Compound & Space group & Case & Method & Remark & Result \\
\hline
rhombohedral Ti$_3$S & No. 167 & - & mBEEF & - & heat of formation -0.59 eV atom⁻¹ \\
monoclinic Ni$_{19}$Tb$_3$B$_{10}$ & No. 12 & - & r2SCAN & - & d$_{NN}$(B–B) 1.80 Å; Ni–B nearest-neighbor distance 2.02 Å; Tb–Ni nearest-neighbor distance 2.76 Å; Tb–B nearest-neighbor distance 2.78 Å \\
tetragonal zinc gallium selenide & No. 111 & point defect Se$_{\mathrm{Ga}}$ & r2SCAN with HSE06 band edges & - & number of unpaired electrons in the +1 charge state 0.00; number of unpaired electrons in the 0 charge state 1; number of unpaired electrons in the -1 charge state 0.00 \\
AgHf$_4$N$_3$ & #166 & - & r2SCAN & - & shear modulus G 108 GPa; elastic modulus 275 GPa; Poisson coefficient 0.27; theoretical density 13 g/cm^3; bulk modulus 197 GPa; elastic anisotropy index Aᵁ 0.45 \\
Lu(OH)2Br & Pnma & - & r2SCAN+rVV10 & - & E above hull 0.0 meV per atom; cohesive energy per atom 4.92 eV atom⁻¹; theoretical density 6.61 g/cm^3 \\
zinc-blende GaAs & F-43m & Ga on As's site next to Ga on As's site & HSE06 & shallow levels aren't counted & highest stable q 2 e; minimum stable defect charge q -2 e \\
Y2Au5F21 & P2/c & - & r2SCAN & - & heat of formation -2.12 eV atom⁻¹ \\
monoclinic Ni$_4$ZrHf$_2$As$_4$ & No. 6 & 300 K & r2SCAN & metallic, and in good metals electrons carry most of the heat; the lattice part leaves out scattering by electrons, so may be too high & lattice thermal conductivity (k$_L$) 4.2 W m-1 K-1; κ$_{lat}$ without phonon-isotope scattering 4.3 W m-1 K-1; lattice thermal conductivity at a grain size of 100 nm 2.8 W m-1 K-1; lattice thermal diffusivity α$_L$ 1.7 mm²/s; volumetric specific heat at constant volume 2.44 MJ/(m³ K); mode-heat-capacity-weighted average anharmonic linewidth as a percentage of frequency 1.2 \\